Simulation summary

[r2SCAN+U] orthorhombic O7 U1 Y3 (space group Cmcm): 4d orbital population per Y atom (occupied states) = 1.1, normalized first moment of the occupied Y 4d projected density of states about the VBM = -3.42 eV, 6d orbital population per U atom (occupied states) = 1.6, normalized first moment of the occupied U 6d projected density of states about the VBM = -4.67 eV, 5f orbital population per U atom (occupied states) = 2.6, normalized first moment of the occupied U 5f projected density of states about the VBM = -1.85 eV
[r²SCAN] monoclinic La1 O6 Sr2 W1 (space group C2/m), +0.5% biaxial strain in the (001) plane: DOS near EF (about ±0.2 eV) = 0.443 states/eV per atom, strain energy = 0.302 meV per atom, average in-plane stress (tensile positive) = 0.763 GPa
[r²SCAN] cubic Ba1 Bi1 Mg1 O6 Sr1 (space group F-43m): net magnetization = 0.1 μ_B/atom
[WC] triclinic Ga2 In2 S3 Se2 Te1 (space group P1): hole effective mass (harmonic mean over directions) = 1.221 m0
[r²SCAN] NbFeB4 (space group P6/mmm): principal EFG component Vzz at the Nb site = 5.22 ×10²¹ V/m², asymmetry parameter of the electric field gradient at Nb = 0.25, Nb NQCC (absolute value) = 40.4 MHz, highest-frequency Nb NQR line = 6.70 MHz, principal EFG component Vzz at the Fe site = -5.95 ×10²¹ V/m², asymmetry parameter of the electric field gradient at Fe = 0.75
[HSE] monoclinic Bi1 Hg2 In1 Sr1 (space group C2/m), +2% biaxial strain in the (010) plane, other dimensions held: calculated Eg = 0.0 eV
[r²SCAN] cubic Ag1 Al4 Ga1 S8 (space group F-43m): formation energy = -1.0 eV/atom
[r2SCAN+rVV10] cubic Cd1 Po1 (space group F-43m): bulk elastic modulus = 37 GPa
[r2SCAN+rVV10 with HSE06 band edges] Al(100)/In2O3(110) interface (remark: this method failed a lab check: a barrier's change between two metals on one substrate): electron barrier height = -0.549 eV, hole barrier height = 3.15 eV
[HSE] monoclinic Ba3 La2 Sr1 Te6 (space group C2/m): calculated Eg = 0.0 eV
[r²SCAN] cubic Nb6 Ta1 Zn1 (space group Pm-3): cell volume per atom = 18 Å3/atom
[r2SCAN with HSE06 band edges] rhombohedral B6 Ca1 O18 Sr6 Zr1 (space group R-3), N-for-O substitution, site 18f at 0.04 0.16 0.38: luminescence band width at 300 K for capture of an electron by the defect with charge 0 = 0.80 eV
[r2SCAN+rVV10] monoclinic Nb2 Ni1 S4 Se2 (space group C2/m): Drude plasma energy ħΩ_p = 2.28 eV, rms Fermi velocity ⟨v_F²⟩^(1/2) = 5.12 ×10⁵ m/s, resistivity–mean free path product (ρλ) = 50.4 ×10⁻¹⁶ Ω m², minimum plasma frequency = 0.34 eV, Drude plasma energy (maximum over directions) = 3.79 eV, resistivity × MFP along the best axis = 18.6 ×10⁻¹⁶ Ω m²
[r²SCAN] wurtzite BP (space group P6_3mc), at 600 K: intragranular κ_lat along the a axis (grain size 100 nm) = 66 W/mK, lattice contribution to the thermal conductivity along b within one grain of size 100 nm = 66 W/mK, c-axis lattice thermal conductivity of a single 100 nm grain = 54 W/mK
[r²SCAN] half-Heusler TiPtGe: centre wavenumber of the strongest Raman band = 248 cm⁻¹, area fraction of the most intense Raman line in per cent = 93, absolute Raman efficiency of the dominant peak = 8100 ×10⁻⁹ per cm per sr, differential Raman cross section per unit volume summed over all lines = 8700 ×10⁻⁹ per cm per sr, average electronic permittivity εel = 17.45
[r²SCAN] orthorhombic O1 Y1 (space group Fddd): imaginary part of the interband dielectric function at 3 eV = 2.8, imaginary part of the interband dielectric function at 5 eV = 1.5
[r²SCAN] tetragonal Au4 Ge3 Sr1 (space group P4/mmm): CIE 1976 lightness = 79, a* coordinate in CIELAB color space = 1, CIELAB b* = 1, C* = 2
[r2SCAN+rVV10] Ir(100) deposited on MgGeAs2(001) (remark: this method failed a lab check: work of separation): work of separation per unit area = 3.68 J/m²
[HSE06 without dispersion (on r2SCAN+rVV10's structures)] bismoclite (BiOCl), scheme: MBD-FI, parts: layers: E_exf (HSE06, no dispersion) = 0.0 meV Å⁻²
[GGA-PBEsol] tetragonal Hf1 N2 Zn1 (space group I-42d), neutral antisite Hf on the Zn sublattice, 32-atom cell, from the pure elements (remark: doubtful): E_form = -1.0 eV
[r²SCAN] cubic Ag1 Au6 Ba12 (space group Im-3): total spin magnetic moment with spin-orbit coupling = 0.19 μB per formula unit
[r²SCAN] hexagonal Rh1 Sn1 Th1 (space group P-62m): volume-normalised absorption cross-section of a small spherical particle in water over 400–700 nm = 11 μm²/μm³, volume-normalised absorption cross-section of a small spherical particle in water over 700–1350 nm = 3.0 μm²/μm³
[MACE-MPA-0 (machine-learned potential)] Cu2Co2Cl6IBr (space group P1): cell volume per atom = 31 Å3/atom
[r²SCAN] rhombohedral Cr3 Mg2 Sc1 Se8 (space group R-3m): net magnetization = 0.0 μ_B/atom
[r²SCAN] monoclinic Hf1 S5 Se1 Zr1 (space group Pm): powder d_eff = 42.0 pm/V, largest nonlinear optical coefficient d with fundamental and second harmonic polarised in the same direction = 97.7 pm/V, Miller's delta = 0.163 pm/V
[HSEsol] monoclinic Cd31 Po1 S8 Se24 (space group Cm): calculated Eg = 1.0 eV
[r²SCAN] K2Al2Se3Te (space group C2): calculated Eg = 3.2 eV
[r2SCAN shifted to the HSE06 gap] Li2Tl2PuS4 (space group C2/m): refractive index in the long-wavelength limit = 2.63, high-frequency relative permittivity = 6.94, real refractive index (589 nm) = 3.03, Δn(λ → ∞) = 0.200, 589 nm birefringence = 0.326, absorption threshold for vertical transitions at α = 1 μm⁻¹ = 1.83 eV
[r²SCAN] monoclinic C1 Ga3 N3 Si1 (space group Pm): bulk elastic modulus = 205 GPa
[revPBE0] tetragonal B1 Mg3 N3 (space group P4/mmm), +1% biaxial strain in the (001) plane: calculated lowest direct bandgap = 2.160 eV
[HSE] triclinic S9 Sb8 Se3 (space group P-1): undoped Seebeck coefficient along the best-conducting direction at 900 K = -822 uV/K, undoped Seebeck coefficient along the second-best conducting direction at 900 K = -150 uV/K, thermopower S at 900 K (undoped, direction of third-highest electrical conductivity) = 88 uV/K
[r2SCAN+rVV10] chalcopyrite ZnSnAs2: lattice thermal conductivity along the a axis at 300 K from the Boltzmann transport equation with r2SCAN = 17.67 W/mK, κph(300 K) parallel to b from the Peierls–Boltzmann equation at the r²SCAN level = 17.67 W/mK, r2SCAN BTE lattice thermal conductivity along c at 300 K = 18.64 W/mK, Λ50 at 300 K (phonon BTE, r2SCAN) = 245.8 nm, average lattice thermal conductivity κL at 300 K without isotope scattering (Boltzmann transport equation, r2SCAN) = 18.48 W/mK, four-phonon scattering rate of heat-carrying phonons normalized to their total rate at 300 K (Boltzmann equation, r2SCAN functional) = 11.7 %; vs measured: thermal conductivity 15 W/(m K) (chalcopyrite, 300 K), thermal conductivity 7.4 W/(m K) (298 K)